{"compound": "Cs2MgSe2", "space_group": "Ibam", "method": "HSEsol", "unit cell volume [Å³]": 724.0, "number of formula units Z": 4}
{"compound": "Mn3Cu3AsP2", "space_group": "P-62m", "method": "GGA-PBE", "remark": "not the ground state", "cell volume [Å³]": 119.4, "number of formula units Z": 1, "volume per atom [Å³]": 13.26}
{"compound": "Rb3MnRh2Sn5O16", "space_group": "P-1", "method": "r²SCAN", "unit-cell volume (27 atoms) [Å³]": 458.2}
{"compound": "Ni9O14", "space_group": "R3", "method": "r2SCAN+U", "volume of the conventional unit cell (hexagonal axes, Z = 9) [Å³]": 1890}
{"compound": "Ba3Sr6Ag", "space_group": "P21/m", "method": "r²SCAN", "unit-cell volume [Å³]": 1086, "number of formula units Z": 2}
{"compound": "hcp Ir", "space_group": "P63/mmc", "method": "GGA-PBEsol", "conventional cell volume [Å³]": 28.22, "number of atoms in the cell": 2}
{"compound": "Li2ZnO2", "space_group": "P4_2/nmc", "method": "r2SCAN+D4", "unit cell volume (Z = 2) [Å³]": 95.00, "volume per atom [Å³]": 9.500}
{"compound": "Y3Ru2Au", "space_group": "P4/mmm", "method": "GGA-PBEsol", "unit cell volume [Å³]": 120.2, "number of atoms in the cell": 6, "volume per atom [Å³]": 20.03}
{"compound": "Fe2CoAu", "space_group": "P4/mmm", "method": "GGA-PBE", "volume of the unit cell (4 atoms) [Å³]": 53.38}
{"compound": "SrScAl2", "space_group": "Amm2", "method": "HSE", "unit-cell volume [Å³]": 203.8, "number of atoms in the cell": 8}
{"compound": "Mo2Ga3", "space_group": "P4/m", "method": "GGA-PBE", "unit cell volume (10 atoms) [Å³]": 155.1}
{"compound": "CrPd2Ag", "space_group": "P4/mmm", "method": "HISS", "cell volume V [Å³]": 63.76, "number of formula units Z": 1, "volume per atom [Å³]": 15.94}
{"compound": "MgNiGa", "space_group": "I4mm", "method": "PET-OMat-S (machine-learned potential)", "unit cell volume (6 atoms) [Å³]": 89.06}
{"compound": "WTi2Si2C5", "space_group": "R3m", "method": "r²SCAN", "cell volume V (hexagonal axes) [Å³]": 359.0, "number of atoms in the cell": 30, "volume per atom [Å³]": 11.97}
{"compound": "HfRuC", "space_group": "P-62m", "method": "MS0", "volume of the unit cell [Å³]": 110.1, "number of atoms in the cell": 9, "volume per atom [Å³]": 12.24}
{"compound": "Pd2ZrGa", "space_group": "Fm-3m", "method": "BEEF-vdW", "unit cell volume (Z = 4) [Å³]": 273.9, "volume per atom [Å³]": 17.12}
{"compound": "NaInSnF6", "space_group": "P312", "method": "GGA-PBEsol", "conventional cell volume (Z = 1) [Å³]": 162.5}
{"compound": "NiTa2S2O4", "space_group": "Cm", "method": "GGA-PBEsol", "remark": "doubtful", "unit cell volume (Z = 4) [Å³]": 511.8}
{"compound": "Heusler ScAu2Al", "method": "GGA-PBE", "unit-cell volume (16 atoms) [Å³]": 287.2}
{"compound": "GeIr2O7", "space_group": "P4_2/mnm", "method": "r2SCAN+rVV10", "unit-cell volume (Z = 4) [Å³]": 422.0, "volume per atom [Å³]": 10.55}
{"compound": "CsAl2I7", "space_group": "Fdd2", "method": "GGA-PBE", "volume of the conventional unit cell [Å³]": 6942, "number of formula units Z": 8, "volume per atom [Å³]": 86.78}
{"compound": "YSc2N3", "space_group": "P-3m1", "method": "GGA-PBEsol", "unit cell volume (6 atoms) [Å³]": 73.02}
{"compound": "LiAg2VO4", "space_group": "Pmn2_1", "method": "r2SCAN+rVV10", "cell volume V (16 atoms) [Å³]": 206.2}
{"compound": "Zr2N", "space_group": "P-3m1", "method": "PET-OMat-S (machine-learned potential)", "cell volume [Å³]": 49.28, "number of atoms in the cell": 3}
{"compound": "Sn2AsSe", "space_group": "R-3m", "method": "GGA-PBEsol", "unit cell volume (hexagonal axes, 12 atoms) [Å³]": 294.8}
{"compound": "Ga2ZrO3", "space_group": "P2_1/c", "method": "r²SCAN", "volume of the unit cell [Å³]": 983.5, "number of atoms in the cell": 72}
{"compound": "CsCaInBr2Cl4", "space_group": "C2", "method": "LDA+U", "unit-cell volume [Å³]": 601.2, "number of formula units Z": 2}
{"compound": "NaAlS2", "space_group": "C2/c", "method": "DFT-LDA", "cell volume V [Å³]": 319.3, "number of atoms in the cell": 16, "volume per atom [Å³]": 19.96}
{"compound": "zinc telluride (ZnTe)", "space_group": "P6_422", "method": "PBEsol+D3(BJ)", "cell volume (Z = 3) [Å³]": 143.7}
{"compound": "K2Nb2F11", "space_group": "I4/mmm", "method": "r²SCAN", "unit cell volume (30 atoms) [Å³]": 533.7}
{"compound": "full-Heusler ScNi2Sn", "method": "GGA-PBE", "unit cell volume [Å³]": 246.2, "number of atoms in the cell": 16, "volume per atom [Å³]": 15.39}
{"compound": "MoPBr", "space_group": "P6_3mc", "method": "DFT-LDA", "cell volume V (Z = 2) [Å³]": 106.9, "volume per atom [Å³]": 17.82}